SrYScTe4 (P2/m) was studied in r2SCAN, where its lowest q = 0 optical phonon frequency ν_opt (minus sign if imaginary) equals 49.45 cm⁻¹.
Within MEAM (force field), osbornite (titanium(III) nitride) ((111) biaxial strain, ε = -2%) is found to have a lowest q = 0 optical phonon frequency ν_opt (minus sign if imaginary) of 564.0 cm⁻¹.
ordered BaScAs0.5P0.5 (Imma, no. 74) was studied in r2SCAN, where its lowest q = 0 optical phonon frequency ν_opt (minus sign if imaginary) equals 49.24 cm⁻¹.
ordered Cd0.25Zn0.75Se (P-4m2, no. 115) ((110) biaxial strain, ε = +0.75%) was studied in HSE06, where its lowest q = 0 optical phonon frequency ν_opt (minus sign if imaginary) equals 47.30 cm⁻¹.
Within MACE-MPA-0 (machine-learned potential), CsLiOsO4 (I-4) is found to have a lowest q = 0 optical phonon frequency ν_opt (minus sign if imaginary) of 64.64 cm⁻¹.
GaMoO4F (P4/nmm, no. 129) (at 8 GPa) was studied in r2SCAN, where its lowest q = 0 optical phonon frequency ν_opt (minus sign if imaginary) equals -138.3 cm⁻¹.
ordered Cd0.25Hg0.25Zn0.5Te (Cm, no. 8) (uniaxially strained by -1% along [100]) was studied in r2SCAN, where its lowest q = 0 optical phonon frequency ν_opt (minus sign if imaginary) equals 23.28 cm⁻¹.
AgTlTe (Pnma, no. 62) was studied in r2SCAN, where its lowest q = 0 optical phonon frequency ν_opt (minus sign if imaginary) equals 21.84 cm⁻¹.